Computed values

MgLu2HfO6 (R-3) by LDA => cell volume per atom 12 Å³/atom
ErPdSn (P6̄2m) by PBEsol => cell volume per atom 21 Å³/atom
MgZn₃Sb₄ (P2₁) by r2SCAN => cell volume per atom 25 Å³/atom
Pd₃BH (R3̄c) by r2SCAN => cell volume per atom 11 Å³/atom